First-principles data

We ran r²SCAN+rVV10 on B–H glass (56 at.% B and 44 at.% H, 1.771 g/cm3) (remark: a learned potential made the glass; the glass is under strong stress) and found that its pressure is 14.6 GPa.
When amorphous C65B28H7 at 1.862 g/cm³ is calculated with r²SCAN+rVV10 (remark: a learned potential made the glass), the pressure is -2.5 GPa.